DFT results

We ran PBEsol on LiV3O8 (space group P21/m, monoclinic) (remark: the highest polar mode's) and found that its zone-centre transverse optical phonon frequency is 1027 cm-1.
When rhombohedral Bi2Te3 is calculated with r²SCAN (remark: the highest polar mode's), the zone-centre transverse optical phonon frequency is 135 cm-1.
We ran r2SCAN+D3 on rutile MnF2 (space group P42/mnm, tetragonal) (remark: D3 may have made this false; the highest polar mode's) and found that its zone-centre transverse optical phonon frequency is 372 cm-1.
When YbTe (space group Fm-3m, cubic) is calculated with RPBE, the zone-centre transverse optical phonon frequency is 99.8 cm-1. Experimentally, YbTe (Fm-3m) has a zone-centre TO phonon of 98 cm⁻¹ (IR).